{"compound": "Y3Mg3IrCuGa", "space_group": "P-6, No. 174", "method": "r2SCAN", "remark": "metallic, and in good metals electrons carry most of the heat", "B/G": 2.20, "speed of sound (longitudinal) [km/s]": 4.44, "speed of sound (transverse waves) [km/s]": 2.36, "average acoustic velocity [km/s]": 2.64, "Debye temperature [K]": 282, "lower limit of lattice thermal conductivity [W/(m K)]": 0.66}
{"compound": "SrCaZn2F8", "space_group": "I-4", "method": "r2SCAN", "B/G": 3.53, "speed of sound (longitudinal) [km/s]": 4.85, "speed of sound (transverse waves) [km/s]": 2.20, "average acoustic velocity [km/s]": 2.48, "Debye temperature [K]": 310, "lower limit of lattice thermal conductivity [W/(m K)]": 0.91}
{"compound": "BaCa2Si6", "space_group": "Immm, No. 71", "method": "r2SCAN", "remark": "metallic, and in good metals electrons carry most of the heat", "B/G": 1.76, "speed of sound (longitudinal) [km/s]": 5.75, "speed of sound (transverse waves) [km/s]": 3.26, "average acoustic velocity [km/s]": 3.63, "Debye temperature [K]": 378, "lower limit of lattice thermal conductivity [W/(m K)]": 0.83}
{"compound": "SrAgSeF", "space_group": "P4/nmm, No. 129", "method": "r2SCAN", "B/G": 2.06, "speed of sound (longitudinal) [km/s]": 4.02, "speed of sound (transverse waves) [km/s]": 2.18, "average acoustic velocity [km/s]": 2.43, "Debye temperature [K]": 266, "lower limit of lattice thermal conductivity [W/(m K)]": 0.63}
{"compound": "La2CrO6", "space_group": "C2/c, No. 15", "method": "r2SCAN", "B/G": 2.91, "speed of sound (longitudinal) [km/s]": 5.36, "speed of sound (transverse waves) [km/s]": 2.60, "average acoustic velocity [km/s]": 2.92, "Debye temperature [K]": 359, "lower limit of lattice thermal conductivity [W/(m K)]": 1.0}
{"compound": "La3P2", "space_group": "P-3m1, No. 164", "method": "r2SCAN+rVV10", "remark": "metallic, and in good metals electrons carry most of the heat", "B/G": 2.23, "speed of sound (longitudinal) [km/s]": 3.80, "speed of sound (transverse waves) [km/s]": 2.01, "average acoustic velocity [km/s]": 2.25, "Debye temperature [K]": 211, "lower limit of lattice thermal conductivity [W/(m K)]": 0.43}
{"compound": "C5H9ErN2O8", "space_group": "C2221, No. 20", "method": "r2SCAN+rVV10", "B/G": 3.15, "speed of sound (longitudinal) [km/s]": 5.10, "speed of sound (transverse waves) [km/s]": 2.41, "average acoustic velocity [km/s]": 2.71, "Debye temperature [K]": 375, "lower limit of lattice thermal conductivity [W/(m K)]": 1.2}
{"compound": "Sr2Mg4Au3In", "space_group": "P-4m2, No. 115", "method": "r2SCAN", "remark": "metallic, and in good metals electrons carry most of the heat", "B/G": 4.55, "speed of sound (longitudinal) [km/s]": 3.13, "speed of sound (transverse waves) [km/s]": 1.29, "average acoustic velocity [km/s]": 1.46, "Debye temperature [K]": 150, "lower limit of lattice thermal conductivity [W/(m K)]": 0.38}
{"compound": "Ho2Fe2Si2C", "space_group": "C2/m, No. 12", "method": "r2SCAN", "remark": "metallic, and in good metals electrons carry most of the heat", "B/G": 1.39, "speed of sound (longitudinal) [km/s]": 5.28, "speed of sound (transverse waves) [km/s]": 3.20, "average acoustic velocity [km/s]": 3.54, "Debye temperature [K]": 423, "lower limit of lattice thermal conductivity [W/(m K)]": 1.1}
{"compound": "Mg14ZnVO16", "space_group": "P4/mmm, No. 123", "method": "r2SCAN+U", "B/G": 1.32, "speed of sound (longitudinal) [km/s]": 9.31, "speed of sound (transverse waves) [km/s]": 5.72, "average acoustic velocity [km/s]": 6.31, "Debye temperature [K]": 891, "lower limit of lattice thermal conductivity [W/(m K)]": 2.6}
{"compound": "Ta2Ru5SiB2", "space_group": "P4/mbm, No. 127", "method": "r2SCAN", "remark": "metallic, and in good metals electrons carry most of the heat", "B/G": 1.83, "speed of sound (longitudinal) [km/s]": 6.60, "speed of sound (transverse waves) [km/s]": 3.71, "average acoustic velocity [km/s]": 4.12, "Debye temperature [K]": 529, "lower limit of lattice thermal conductivity [W/(m K)]": 1.4}
{"compound": "Zr3RhPt2Al3", "space_group": "P-62m, No. 189", "method": "r2SCAN", "remark": "metallic, and in good metals electrons carry most of the heat", "B/G": 2.99, "speed of sound (longitudinal) [km/s]": 5.17, "speed of sound (transverse waves) [km/s]": 2.49, "average acoustic velocity [km/s]": 2.80, "Debye temperature [K]": 320, "lower limit of lattice thermal conductivity [W/(m K)]": 0.83}
{"compound": "Ti2NbP", "space_group": "Cmcm", "method": "r2SCAN", "remark": "metallic, and in good metals electrons carry most of the heat", "B/G": 1.89, "speed of sound (longitudinal) [km/s]": 7.09, "speed of sound (transverse waves) [km/s]": 3.95, "average acoustic velocity [km/s]": 4.40, "Debye temperature [K]": 524, "lower limit of lattice thermal conductivity [W/(m K)]": 1.3}
{"compound": "SrMnO(BO3)", "space_group": "Pnma, No. 62", "method": "r2SCAN+U", "B/G": 2.22, "speed of sound (longitudinal) [km/s]": 6.48, "speed of sound (transverse waves) [km/s]": 3.44, "average acoustic velocity [km/s]": 3.84, "Debye temperature [K]": 502, "lower limit of lattice thermal conductivity [W/(m K)]": 1.4}
{"compound": "alpha-AgSbS2", "space_group": "C2/c", "method": "r2SCAN", "B/G": 2.35, "speed of sound (longitudinal) [km/s]": 2.83, "speed of sound (transverse waves) [km/s]": 1.47, "average acoustic velocity [km/s]": 1.65, "Debye temperature [K]": 170, "lower limit of lattice thermal conductivity [W/(m K)]": 0.38}
{"compound": "tantalum ditelluride", "space_group": "R-3m, No. 166", "method": "r2SCAN+rVV10", "remark": "metallic, and in good metals electrons carry most of the heat", "B/G": 1.55, "speed of sound (longitudinal) [km/s]": 2.71, "speed of sound (transverse waves) [km/s]": 1.59, "average acoustic velocity [km/s]": 1.77, "Debye temperature [K]": 174, "lower limit of lattice thermal conductivity [W/(m K)]": 0.36}
{"compound": "ZnInGaSe4", "space_group": "I-4, No. 82", "method": "r2SCAN+rVV10", "B/G": 1.85, "speed of sound (longitudinal) [km/s]": 3.75, "speed of sound (transverse waves) [km/s]": 2.10, "average acoustic velocity [km/s]": 2.34, "Debye temperature [K]": 238, "lower limit of lattice thermal conductivity [W/(m K)]": 0.52}
{"compound": "Mg2Ni", "space_group": "I4/mcm, No. 140", "lab value": "Mg2Ni (P6222): Debye temperature = 420 K (Ni-site Debye temperature only, from gamma-ray scattering, nuclear resonant photon scattering)", "method": "r2SCAN", "remark": "metallic, and in good metals electrons carry most of the heat", "B/G": 2.00, "speed of sound (longitudinal) [km/s]": 5.65, "speed of sound (transverse waves) [km/s]": 3.10, "average acoustic velocity [km/s]": 3.45, "Debye temperature [K]": 401, "lower limit of lattice thermal conductivity [W/(m K)]": 1.0}
{"compound": "Mg2Rh2Ga3", "space_group": "C2/m, No. 12", "method": "r2SCAN", "remark": "metallic, and in good metals electrons carry most of the heat", "B/G": 2.23, "speed of sound (longitudinal) [km/s]": 4.79, "speed of sound (transverse waves) [km/s]": 2.54, "average acoustic velocity [km/s]": 2.83, "Debye temperature [K]": 331, "lower limit of lattice thermal conductivity [W/(m K)]": 0.84}
{"compound": "Mg3CoAl3Si2", "space_group": "P-62m", "method": "r2SCAN", "remark": "metallic, and in good metals electrons carry most of the heat", "B/G": 2.23, "speed of sound (longitudinal) [km/s]": 6.62, "speed of sound (transverse waves) [km/s]": 3.51, "average acoustic velocity [km/s]": 3.92, "Debye temperature [K]": 461, "lower limit of lattice thermal conductivity [W/(m K)]": 1.2}
{"compound": "NbSiP", "space_group": "P4/nmm", "method": "r2SCAN", "remark": "metallic, and in good metals electrons carry most of the heat", "B/G": 1.84, "speed of sound (longitudinal) [km/s]": 7.37, "speed of sound (transverse waves) [km/s]": 4.14, "average acoustic velocity [km/s]": 4.61, "Debye temperature [K]": 554, "lower limit of lattice thermal conductivity [W/(m K)]": 1.4}
{"compound": "NaPr2(SO4)2F3", "space_group": "C2/c, No. 15", "method": "r2SCAN", "B/G": 2.03, "speed of sound (longitudinal) [km/s]": 5.80, "speed of sound (transverse waves) [km/s]": 3.16, "average acoustic velocity [km/s]": 3.53, "Debye temperature [K]": 452, "lower limit of lattice thermal conductivity [W/(m K)]": 1.2}
{"compound": "IrIn3", "space_group": "Pnma, No. 62", "method": "r2SCAN", "remark": "metallic, and in good metals electrons carry most of the heat", "B/G": 2.68, "speed of sound (longitudinal) [km/s]": 3.88, "speed of sound (transverse waves) [km/s]": 1.94, "average acoustic velocity [km/s]": 2.17, "Debye temperature [K]": 235, "lower limit of lattice thermal conductivity [W/(m K)]": 0.57}
{"compound": "Sc6SbAs2P3", "space_group": "C2/m, No. 12", "method": "r2SCAN", "remark": "metallic, and in good metals electrons carry most of the heat", "B/G": 1.56, "speed of sound (longitudinal) [km/s]": 6.31, "speed of sound (transverse waves) [km/s]": 3.70, "average acoustic velocity [km/s]": 4.11, "Debye temperature [K]": 447, "lower limit of lattice thermal conductivity [W/(m K)]": 1.0}
{"compound": "Y2ZrIn", "space_group": "P4/mmm", "method": "r2SCAN", "remark": "metallic, and in good metals electrons carry most of the heat", "B/G": 1.85, "speed of sound (longitudinal) [km/s]": 4.26, "speed of sound (transverse waves) [km/s]": 2.39, "average acoustic velocity [km/s]": 2.66, "Debye temperature [K]": 262, "lower limit of lattice thermal conductivity [W/(m K)]": 0.55}
{"compound": "AgCu2MnSe4", "space_group": "I-42m, No. 121", "method": "r2SCAN", "remark": "metallic, and in good metals electrons carry most of the heat", "B/G": 5.58, "speed of sound (longitudinal) [km/s]": 3.66, "speed of sound (transverse waves) [km/s]": 1.39, "average acoustic velocity [km/s]": 1.58, "Debye temperature [K]": 167, "lower limit of lattice thermal conductivity [W/(m K)]": 0.45}
{"compound": "Ba2Mg3F10", "space_group": "C2/m, No. 12", "method": "r2SCAN", "B/G": 2.04, "speed of sound (longitudinal) [km/s]": 5.33, "speed of sound (transverse waves) [km/s]": 2.90, "average acoustic velocity [km/s]": 3.23, "Debye temperature [K]": 408, "lower limit of lattice thermal conductivity [W/(m K)]": 1.1}
{"compound": "Ca2YS3", "space_group": "Immm, No. 71", "method": "r2SCAN", "remark": "metallic, and in good metals electrons carry most of the heat", "B/G": 1.46, "speed of sound (longitudinal) [km/s]": 6.51, "speed of sound (transverse waves) [km/s]": 3.89, "average acoustic velocity [km/s]": 4.31, "Debye temperature [K]": 457, "lower limit of lattice thermal conductivity [W/(m K)]": 1.0}
{"compound": "La8GeAs3Te4", "space_group": "R-3m, No. 166", "method": "r2SCAN+rVV10", "remark": "metallic, and in good metals electrons carry most of the heat", "B/G": 1.77, "speed of sound (longitudinal) [km/s]": 4.24, "speed of sound (transverse waves) [km/s]": 2.41, "average acoustic velocity [km/s]": 2.67, "Debye temperature [K]": 251, "lower limit of lattice thermal conductivity [W/(m K)]": 0.50}
{"compound": "Cs2CoO3", "space_group": "Cmce", "method": "r2SCAN+U", "B/G": 2.14, "speed of sound (longitudinal) [km/s]": 3.28, "speed of sound (transverse waves) [km/s]": 1.76, "average acoustic velocity [km/s]": 1.96, "Debye temperature [K]": 209, "lower limit of lattice thermal conductivity [W/(m K)]": 0.49}
{"compound": "CuScAs2O7", "space_group": "C2, No. 5", "method": "r2SCAN", "B/G": 3.01, "speed of sound (longitudinal) [km/s]": 6.11, "speed of sound (transverse waves) [km/s]": 2.93, "average acoustic velocity [km/s]": 3.29, "Debye temperature [K]": 421, "lower limit of lattice thermal conductivity [W/(m K)]": 1.2}
{"compound": "Cs2NaCoH6", "space_group": "P-3m1", "method": "r2SCAN", "B/G": 1.60, "speed of sound (longitudinal) [km/s]": 2.71, "speed of sound (transverse waves) [km/s]": 1.58, "average acoustic velocity [km/s]": 1.75, "Debye temperature [K]": 199, "lower limit of lattice thermal conductivity [W/(m K)]": 0.48}